{"formula": "F12Mn2Na5Sc", "sg": "P-1", "xc": "a learned potential, harmonic, on a structure that the potential relaxed and DFT didn't", "upper-to-lower edge frequency ratio of the lowest phonon band gap (machine-learning potential, 1 if no gap)": 1, "zero-point energy from a machine-learned potential [meV per atom]": 45.0, "S_vib (298 K, MLIP) [J/(mol K)]": 530}
{"formula": "Cl9Cs3W2", "sg": "P6_3/mmc", "xc": "r2SCAN+U+rVV10", "isochoric molar heat capacity at 50 K [J/(mol K)]": 148, "isochoric molar heat capacity at 100 K [J/(mol K)]": 244, "isochoric molar heat capacity at 200 K [J/(mol K)]": 312, "isochoric molar heat capacity at 298 K [J/(mol K)]": 330, "isochoric molar heat capacity at 600 K [J/(mol K)]": 344, "isochoric molar heat capacity at 1000 K [J/(mol K)]": 347}